DFT results

formula & space group & case & theory & remark & result \\
\hline
Sr$_2$GeO$_4$ & Fddd & C on the O site & r2SCAN with HSE06 band edges & further charges may be stable & (4+/3+) charge transition level above the VBM 1.26 eV; (4+/3+) charge transition level below the CBM 3.97 eV; (3+/2+) charge transition level above the VBM 1.70 eV; (3+/2+) charge transition level below the CBM 3.54 eV; (2+/+) charge transition level above the VBM 2.53 eV; (2+/+) charge transition level below the CBM 2.70 eV \\
orthorhombic Ni$_2$Ge & - & dilute Y solute & r2SCAN & it replaces Ge & enthalpy of solution at saturation 2.75 eV; solute relaxation volume 12.3 Å³ per solute atom \\
Y$_6$Cu$_{16}$Al$_7$ & Fm$\bar{3}$m & - & r2SCAN & the magnetic order is undecided & total magnetic moment per atom 0.03 μ_B/atom \\
epsilon-TaN & P$\bar{6}$2m & - & HSE06+SOC & - & intrinsic a-axis conductivity per unit relaxation time (σ$_a$/τ) at T = 300 K 220 ×10¹⁸ per Ω m s; intrinsic a-axis conductivity per unit relaxation time (σ$_a$/τ) at T = 600 K 220 ×10¹⁸ per Ω m s; intrinsic a-axis conductivity per unit relaxation time (σ$_a$/τ) at T = 900 K 220 ×10¹⁸ per Ω m s; relaxation-time-normalized electrical conductivity of the undoped crystal parallel to the c axis at 300 K 200 ×10¹⁸ per Ω m s; relaxation-time-normalized electrical conductivity of the undoped crystal parallel to the c axis at 600 K 210 ×10¹⁸ per Ω m s; relaxation-time-normalized electrical conductivity of the undoped crystal parallel to the c axis at 900 K 210 ×10¹⁸ per Ω m s \\
AlVO$_4$ & F$\bar{4}$3m & at 4.5 GPa & PBEsol & without LO-TO splitting & highest phonon wavenumber at q = 0 (without LO–TO splitting) 1099 cm^-1 \\
RbH2PO3 & P21/c & (011) surface, ending in H over H and O, from the bulk band edges & HSE06 & - & conduction band minimum below the vacuum level -0.53 eV \\
ZrN(100)/1L-GeS & - & - & r2SCAN+rVV10 & the sheet didn't stay whole & ideal work of separation (unrelaxed) 1.26 J m-2; interfacial separation d$_{int}$ 2.81 angstrom; contact work function 2.23 eV; vacuum level with the sheet relative to that without it 1.41 eV \\
SrLa$_2$O$_4$ & Fd$\bar{3}$m & Pr on the La site, in the growth environment that most promotes this defect & r2SCAN with HSE06 band edges & - & charge-state 0 formation energy (E$_F$ at the VB maximum) -0.05 eV \\
Hf$_4$FeRu$_3$ & Pmmm & - & r2SCAN & - & ρλ product along the least favorable axis 25.2 ×10⁻¹⁶ Ω m² \\
KCaAl$_2$F$_9$ & C222$_1$ & - & r2SCAN & - & m*$_{DOS}$ (electrons) 0.57 mₑ; effective density of states in the conduction band at 300 K 1.1e+19 per cm³; CB1–CB2 separation 0.06 eV; m$_h$* (DOS) 20 mₑ; valence band effective density of states N$_v$ at 300 K 2.2e+21 per cm³; splitting of the top two valence bands 0.00 eV \\
Na$_3$Y$_2$NpS$_6$ & C2/m & - & r2SCAN & - & V$_{zz}$ at the Y nucleus 1.43 ×10²¹ V/m²; η$_Q$(Y) 0.23 \\
CaLa$_3$Mg$_2$ & P4/mmm & - & r2SCAN & - & density of states at the Fermi energy 0.65 per eV per atom \\
Sr$_2$AgSi$_3$ & Fmmm & - & r2SCAN & metallic, and in good metals electrons carry most of the heat & K/μ 1.32; longitudinal speed of sound 5.43 km s⁻¹; speed of sound (transverse waves) 3.34 km s⁻¹; average sound velocity 3.68 km s⁻¹; Debye temperature (Θ$_D$) 381 K; minimum phonon thermal conductivity 0.81 W/(m·K) \\
Cs$_4$RbCd$_3$F$_{12}$ & Im$\bar{3}$m & - & r2SCAN & - & η$_Q$(Cd) 0.00 \\
amorphous Al70Mg30 oxide & - & - & r2SCAN+rVV10 & a learned potential made the glass & isochoric specific heat capacity from harmonic phonons at 100 K 0.243 J g⁻¹ K⁻¹; isochoric specific heat capacity from harmonic phonons at 150 K 0.427 J g⁻¹ K⁻¹; isochoric specific heat capacity from harmonic phonons at 200 K 0.586 J g⁻¹ K⁻¹; isochoric specific heat capacity from harmonic phonons at 250 K 0.715 J g⁻¹ K⁻¹; isochoric specific heat capacity from harmonic phonons at 300 K 0.815 J g⁻¹ K⁻¹; isochoric specific heat capacity from harmonic phonons at 400 K 0.952 J g⁻¹ K⁻¹ \\
La2Te4SeS & Amm2 & - & r2SCAN+rVV10 & - & d$_{interlayer}$ (bulk) 12.72 angstrom; closest interlayer contact distance 4.31 angstrom \\